{"compound": "Ba4CoOS4", "space_group": "P4/nmm", "method": "DFT (r2SCAN)", "cell volume V (Z = 2) [Å³]": 550.4, "volume per atom [Å³]": 27.52}
{"compound": "Ga3PSb2", "space_group": "P3m1", "method": "hybrid DFT (HSE06)", "cell volume V [Å³]": 156.0, "number of formula units Z": 1, "volume per atom [Å³]": 25.99}
{"compound": "MnFePt2", "space_group": "Pmmm", "method": "DFT (PBE)", "cell volume V (Z = 1) [Å³]": 56.94}
{"compound": "PbSnS2", "space_group": "Amm2", "method": "r2SCAN+rVV10", "cell volume V (Z = 2) [Å³]": 197.9}